We ran DFT (LDA) on tetragonal CdY₂GaO (#123) and found that its unit cell volume is 95.84 Å³ and its number of atoms in the cell is 5.

When rutile SnO2 (P42/mnm) is calculated with DFT-PBEsol, the cell volume V is 72.70 Å³, the number of atoms in the cell is 6 and the volume per atom is 12.12 Å³.

We ran PBE+U on orthorhombic GdPtTl (#62) and found that its unit-cell volume (12 atoms) is 281.6 Å³.

When half-Heusler YPdSb (#216) is calculated with DFT-r2SCAN, the volume of the unit cell is 284.3 Å³, the number of formula units Z is 4 and the volume per atom is 23.69 Å³.

We ran Hartree-Fock on HfSe (I41md) and found that its volume of the conventional unit cell (Z = 4) is 166.1 Å³.

We ran r2SCAN+rVV10 on orthorhombic germanium monoxide (#64) and found that its unit cell volume is 233.7 Å³, its number of formula units Z is 8 and its volume per atom is 14.61 Å³.

When NaSbP2S6 (P21) is calculated with DFT-r2SCAN, the cell volume V (20 atoms) is 475.0 Å³ and the volume per atom is 23.75 Å³.

When tetragonal AgMg₂AlTe₄ (#121) is calculated with DFT-HSE06, the cell volume (Z = 2) is 516.6 Å³ and the volume per atom is 32.29 Å³.